Calculations on SnInNiPd (P4mm, tetragonal) (uniaxial strain ∥ [001]: -2.4%) with vdW-DF2 yield a calculated electronic band gap of 0.00 eV. Calculations on Sr2CuWO6 (I4/mmm) with r2SCAN+U yield an E above hull of 24 meV per atom and a mass density of 6.88 g/cm^3. With DFT-r2SCAN, we obtain for GdGa2 (P6/mmm) a colour parameter L* of 72, a color coordinate a* of 3, a CIELAB b* of -1 and a CIELAB chroma of 3. With DFT-r2SCAN, we obtain for W3Nb2B2 (C2/m, monoclinic) an average net Bader charge per Nb atom of 1.14 e, an average net Bader charge per W atom of -0.03 e and an average net Bader charge per B atom of -1.09 e. With r2SCAN+rVV10, we obtain for C10H23NOZn (P-1, triclinic) an average QTAIM atomic volume of N of 8.8 Å3, an average QTAIM atomic volume of H of 6.9 Å3, an average QTAIM atomic volume of Zn of 12.7 Å3, an average QTAIM atomic volume of C of 8.7 Å3 and an average QTAIM atomic volume of O of 12.4 Å3. With DFT-r2SCAN, we obtain for O on C's site next to interstitial N in 4H-SiC (P63mc) (remark: O_C–N_i(+1) can rearrange into a lower defect; O_C–N_i(0) can rearrange into a lower defect; O_C–N_i can rearrange into a lower defect) an ε(0/+) − E_v of 1.53 eV. Calculations on Al2NiFe (P4/mmm, tetragonal) with DFT-r2SCAN yield a T_N of 895 K, a magnetic transition temperature from mean-field theory (MFT) of 1130 K, a Curie–Weiss temperature of -592 K, a bandwidth of spin-wave excitations of 484 meV, a highest magnon speed of 160 km/s and a slowest magnon speed of 130 km/s. With DFT-r2SCAN, we obtain for SnZnLa2S5 (Cmc2_1, orthorhombic) an E above hull of 83 meV per atom, a cohesive energy of 4.68 eV atom⁻¹, a mass density of 4.95 g/cm^3 and an energy of formation including the spin-orbit interaction of -1.639 eV atom⁻¹. With DFT (LDA), we obtain for the (0001) surface of Rh3Pt (P63/mmc) (8.8 Å film) a calculated electronic band gap of 0.00 eV. With DFT-HSE06, we obtain for the (110) surface of MnAlSi (I4mm) (ending in MnAlSi over MnAlSi, from the bulk band edges) a VBM depth below vacuum of 4.88 eV. Calculations on GdHgGa (P63/mmc) with vdW-DF2 yield a magnetic moment of 2.45 μB per atom. With DFT-r2SCAN, we obtain for Sn4MgSc (I4/mcm, tetragonal) a Sc-3d N(E_F) per eV per Sc atom of 0.74, a Sn-5s N(E_F) per eV per Sn atom of 0.056 and a Sn-5p N(E_F) per eV per Sn atom of 0.52. With DFT-r2SCAN, we obtain for In3Pd4Sc (I4/mmm, tetragonal) a principal EFG component V_zz at the Sc site of 0.49 ×10²¹ V/m², a quadrupole asymmetry parameter for scandium of 0.00, a modulus of the scandium nuclear quadrupole coupling e²Qq/h of 2.59 MHz, a highest nuclear quadrupole resonance frequency of scandium of 0.555 MHz, a principal EFG component V_zz at the Pd site of 2.24 ×10²¹ V/m² and a quadrupole asymmetry parameter for palladium of 0.04. Calculations on La2Si2O7(001) on a CdCN2(01-12) substrate with r2SCAN+rVV10 yield a work of separation of 0.81 J/m^2, a shortest nearest-neighbor distance across the interface of 2.18 Å and an interface dipole of 0.30 eV. With DFT-PBEsol, we obtain for Al5P2As2Sb (R3m) (remark: doubtful: the gap is so narrow that the bands may be inverted) an electron effective mass of 0.32 m_e. Calculations on PrB2O4Cl (P-1, triclinic) with an optimally tuned hybrid (remark: 4f levels left out) yield a calculated electronic band gap of 8.45 eV. Calculations on Cd6S2SeTe3 (Cm, monoclinic) with evGW0@r2SCAN yield a calculated minimum vertical band gap of 1.288 eV. With DFT (LDA), we obtain for RuCaBa2O6 (I4/m, tetragonal) (remark: not the ground state) a DOS near E_F (about ±0.2 eV) of 0.602 states/eV per atom, a spin polarisation near the Fermi level of 55.82 % and a max. atomic spin moment m_s of 0.924 Bohr magnetons. Calculations on AuPd3Mg2 (Cmmm, orthorhombic) with DFT-r2SCAN yield a mass density of 9.91 g/cm^3, an energy relative to competing phases of -1 meV per atom, a cohesive energy of 3.80 eV atom⁻¹ and a density of states at the Fermi level of 0.24 per eV per atom. With r2SCAN with HSE06 band edges, we obtain for magnesium on the tin site in orthorhombic magnesium tin nitride an E_ZPL (electron capture, initial charge -1) of 0.82 eV, a relaxation energy for electron capture in charge state -1 of 0.44 eV, a mean phonon energy ħω for electron capture at q = -1 of 55 meV, a lower bound on the Huang–Rhys factor S for electron capture in charge state -1 of 8.0 and a classical barrier for nonradiative electron capture in the -1 charge state of 0.08 eV. With DFT-r2SCAN, we obtain for GeScBiS2Te2 (Imm2) (3 + 3 superlattice) a V/N of 28.1 Å3/atom. With vdW-DF-C09, we obtain for Au5MgAs (P4/mmm, tetragonal) (remark: without LO-TO splitting) a highest-frequency Γ mode without LO–TO splitting of 241 cm⁻¹. Calculations on PdMn3C (Pm-3m, cubic) with DFT-r2SCAN yield a modulus of rigidity of 80.1 GPa and a Young's modulus (Y) of 200 GPa. With DFT-r2SCAN, we obtain for V4GeSiC2 (P-6m2, hexagonal) an electron occupation of the 3p subshell per silicon atom of 2.8, an occupied Si 3p band center relative to the Fermi level of -3.96 eV, an electron occupation of the 2p subshell per carbon atom of 3.3 and an occupied C 2p band center relative to the Fermi level of -4.72 eV. With r2SCAN+U, we obtain for ThCe4O9 (I-4, tetragonal) an electron occupation of the 5d subshell per cerium atom of 1.3, an occupied Ce 5d band center relative to the Fermi level of -4.47 eV, an electron occupation of the 4f subshell per cerium atom of 1.0, an occupied Ce 4f band center relative to the Fermi level of -1.41 eV, an electron occupation of the 6d subshell per thorium atom of 1.3 and an occupied Th 6d band center relative to the Fermi level of -4.71 eV. With r2SCAN+rVV10, we obtain for BaSiN2(010) on a CeO2(110) substrate a work of separation of 0.872 J/m^2, a shortest nearest-neighbor distance across the interface of 2.72 Å and an interface dipole of -1.88 eV. With DFT-r2SCAN, we obtain for TiSrGe2O7 (C2, monoclinic) a second-order elastic constant C46 of 11.6 GPa. Calculations on ErS2 (P4/nmm, tetragonal) with r2SCAN+SOC (remark: The undoped crystal's own electrons and holes change the coefficient by 10 μV/K or more up to 10²⁰ per cm³ at 300 K, up to 10²¹ at 600 K and up to 10²¹ at 900 K, and the second set's often at heavier doping and lower temperature too. Those values hang on the overlap, and on giving electrons and holes the same relaxation time. r2SCAN can close a real gap) yield an intrinsic Seebeck coefficient at 300 K with DOS scattering of 2 uV/K, an intrinsic Seebeck coefficient at 600 K with DOS scattering of 3 uV/K and an intrinsic Seebeck coefficient at 900 K with DOS scattering of 4 uV/K. With DFT-r2SCAN, we obtain for CoAg6Sn (P31m) a V/N of 17.4 Å3/atom. With DFT-r2SCAN, we obtain for a chemically disordered alloy of Nb0.75V1.25O5 (C2/c, monoclinic) a mixing enthalpy of 12.8 meV per atom, a mixing enthalpy interaction parameter of 0.191 eV per shared site, a mass density of 4.63 g/cm^3 and a deviation from Vegard's law, (V − V_Vegard)/V_Vegard of 0.5 %. Calculations on U2NaRb3Te6 (C2/m, monoclinic) with r2SCAN+rVV10 yield a nearest-neighbour U–Te distance of 3.08 Å, a nearest-neighbour Na–Te distance of 3.25 Å and a nearest-neighbour Rb–Te distance of 3.54 Å. With DFT-HSE06, we obtain for In3AsS3 (R-3m, rhombohedral) a calculated direct gap E_g^dir of 0.90 eV and a calculated SOC-corrected band gap of 0.68 eV.